First-principles data

Formula; Symmetry; Theory; Result
Ir₄MnSc₃; #123; r2SCAN meta-GGA; "cell volume 127.7 Å³; number of formula units Z 1; volume per atom 15.96 Å³"
cuprite Cu₂O; -; rigid-ion Morse (force field); "unit cell volume (Z = 2) 77.87 Å³; volume per atom 12.98 Å³"
GaIn₃N₄; #31; r2SCAN meta-GGA; "cell volume V 230.7 Å³; number of formula units Z 2"
anatase TiO2; I41/amd; DFT (PBEsol); "unit cell volume (12 atoms) 136.6 Å³; volume per atom 11.38 Å³"
WO3; P4/nmm; r2SCAN meta-GGA; "cell volume V (Z = 2) 112.1 Å³; volume per atom 14.01 Å³"
Zr6RuBi2; P-62m; r2SCAN meta-GGA; "unit cell volume (9 atoms) 203.2 Å³; volume per atom 22.58 Å³"
Ti₂Sc₂Mg₂O₉; #165; HSE06 hybrid DFT; unit cell volume (Z = 2) 317.7 Å³
HgCd₂Se₃; #156; r2SCAN meta-GGA; cell volume V (6 atoms) 174.5 Å³
Pt₆ScMg; #123; DFT (PBEsol); conventional cell volume (8 atoms) 121.4 Å³
TiFeLaSrBN₃; #129; DFT (PBEsol); "volume of the unit cell 215.2 Å³; number of formula units Z 2"
Rh₂Ti₅Ta; #115; r2SCAN meta-GGA; "unit cell volume 126.8 Å³; number of atoms in the cell 8; volume per atom 15.85 Å³"
Co₃PtNb₂; #166; MACE-MPA-0 (machine-learned potential); conventional cell volume (hexagonal axes, Z = 3) 247.6 Å³